Computed values

When magnesium sesquicarbide (space group C2/m) is calculated with N12, the theoretical band-gap energy is 1.6 eV.

We ran DD-r2SCANH with spin-orbit coupling on SrSbSe2F (space group Pca21) and found that its theoretical band-gap energy is 1.4 eV.

We ran r²SCAN on europium thiosilicate (space group P21) and found that its formation energy is -1.8 eV/atom.

When Bi2O2(SO4) (space group C2/c) (at 300 K) is calculated with r²SCAN, the 50% thermal conductivity accumulation frequency at 100 nm grain size is 73 cm^-1 and the 90% thermal conductivity accumulation frequency at 100 nm grain size is 419 cm^-1.

When DyCo(CN)6·4H2O (space group Cmcm) is calculated with r2SCAN+rVV10, the c-axis hole mass mh,c is 2.9 m_0, the hole effective mass along a is 3.0 m_0 and the hole effective mass along [010] is 24 m_0.

We ran r2SCAN+SOC on C11H8Cl2N2OS (space group P-1) and found that its r2SCAN band gap with spin-orbit coupling is 3.56 eV.

When ZrTiI6 (space group C2/m) is calculated with r2SCAN+U+rVV10 shifted to the HSE06 gap, the RI at 589 nm (along c) is 1.24, the refractive index for 589 nm light polarised parallel to the a-axis is 2.47 and the RI at 589 nm (along b) is 2.52.

When LaAg4Ga8 (space group I4/mmm) is calculated with r²SCAN, the reflectivity at 450 nm is 69 %, the reflectivity at 550 nm is 70 %, the reflectivity at 633 nm is 73 % and the reflectivity at 650 nm is 73 %.

When CsPb3Cl7 (space group C2/m) is calculated with r2SCAN+rVV10, the effective electron mass at 4° to the [101] direction is 0.31 m_0, the effective mass of electrons along the crystallographic b axis is 0.48 m_0 and the effective electron mass at 17° to the [10−1] direction is 4.4 m_0.

When Ca2TaVO6 (space group P21/c) is calculated with r2SCAN+U (remark: without LO-TO splitting), the highest-frequency Γ mode without LO–TO splitting is 817 cm^-1.

We ran r²SCAN on isokite (CaMg(PO4)F) and found that its shortest P–O bond length is 1.55 angstrom, its shortest Mg–F bond length is 1.88 angstrom and its shortest Ca–F bond length is 2.21 angstrom.

We ran r²SCAN on CaCuMg30O32 (space group P4/mmm) (temperature: 300 K) and found that its lattice heat conductivity is 26 W/mK, its kL (no isotope scattering) is 26 W/mK, its phonon thermal conductivity κph in grains of size 100 nm is 11 W/mK, its phonon thermal diffusivity Dph is 7.9 mm²/s, its isochoric volumetric heat capacity is 3.27 MJ/(m³ K) and its anharmonic phonon linewidth as a percentage of phonon frequency (weighted by heat capacity) is 0.85.

We ran r²SCAN on a disordered solid solution of Ta0.5V0.5Si2 (space group P6222) and found that its average Ta–Si nearest-neighbor distance is 2.66 angstrom and its average V–Si nearest-neighbor distance is 2.61 angstrom.

When NaAl(PO4)F (space group C2/c) is calculated with r2SCAN shifted to the HSE06 gap, the direct absorption onset at α = 1 μm⁻¹ is 9.00 eV, the theoretical absorption onset relative to the band gap is 1.25 eV, the direct absorption onset at α = 10 μm⁻¹ is 9.60 eV, the direct absorption coefficient at 589 nm is 0.00 per μm and the ideal solar cell efficiency for a 0.5 μm thick absorber with direct absorption only is 0.0 %.

When MoPtAl2 (space group P4/mmm) (on the lattice of MoCuAl2) is calculated with r²SCAN, the electronic density of states near the Fermi level (within about 0.2 eV) is 0.647 states/eV per atom and the ⟨vF⟩ is 3.066 10⁵ m/s.

When Sn2Si2O7 (space group P-1) is calculated with r2SCAN+SOC, the r2SCAN band gap with spin-orbit coupling is 3.26 eV.

When a BaPd2Bi2(012) slab (space group P21/m) is calculated with r²SCAN (remark: perhaps lowered by a distortion), the surface energy is 0.7 J/m2.

When Au2Sn (space group P4/nmm) is calculated with SCAN+rVV10, the formation energy is -0.1 eV/atom.

We ran r²SCAN on Mg2TaN3 (space group Cmc21) and found that its C44 is 74.3 GPa, its C55 is 73.0 GPa and its C66 is 56.3 GPa.

We ran r2SCAN+rVV10 with HSE06 band edges on N on Se's site in Mg2Ga2SeS4 (space group P-3m1) (remark: further charges may be stable) and found that its trap level Et − Ev (0/1-) is 0.14 eV and its trap depth Ec − Et (0/1-) is 1.21 eV.

When TiPd2 (space group Immm) is calculated with r²SCAN, the shortest Ti–Pd bond length is 2.68 angstrom.

When Bi10Mo3O24 (space group C2) is calculated with r²SCAN, the Fröhlich polaron coupling constant for holes is 9.43 and the mean energy of the longitudinal polar phonons is 43 meV.

We ran r²SCAN on LaPt4Zn (space group F-43m) and found that its reflectivity at 450 nm is 58 %, its reflectivity at 550 nm is 52 %, its reflectivity at 633 nm is 52 % and its reflectivity at 650 nm is 51 %.

When CaEuFe4Si4 (space group Cmmm) (-3% biaxial strain in the (010) plane) is calculated with MACE-MPA-0 (machine-learned potential), the strain energy is 14.62 meV atom⁻¹ and the average in-plane stress (σxx + σyy)/2 (tensile > 0) is -4.895 GPa.